Calculated properties

## GaAl2P3 [Imm2, orthorhombic]
PET-OMat-S (machine-learned potential) results
conventional cell volume: 250.6 Å³
number of atoms in the cell: 12
volume per atom: 20.88 Å³

## K2NaRbAg2Bi2 [Pm, monoclinic]
r2SCAN+D3(BJ)-ATM results
unit cell volume: 270.6 Å³
number of formula units Z: 1

## In4As2S3 [P1, triclinic]
r2SCAN+rVV10 results
conventional cell volume (Z = 6): 1473 Å³

## layered perovskite distrontium ruthenate [I4/mmm, tetragonal]
GGA-PBEsol results
volume of the unit cell: 186.0 Å³
number of atoms in the cell: 14
volume per atom: 13.29 Å³

## Li2PbRuF8 [C2/m]
r²SCAN results
volume of the unit cell (24 atoms): 321.6 Å³
volume per atom: 13.40 Å³

## Ti2Fe3Si [P6_3/mmc, hexagonal]
r²SCAN results
volume of the unit cell (12 atoms): 154.9 Å³

## AgCu6Ge [P-6m2]
SevenNet-l3i5 (machine-learned potential) results
volume of the unit cell: 104.9 Å³
number of atoms in the cell: 8

## CaGaSn2 [P4/mmm, tetragonal]
r²SCAN results
volume of the unit cell (Z = 1): 98.20 Å³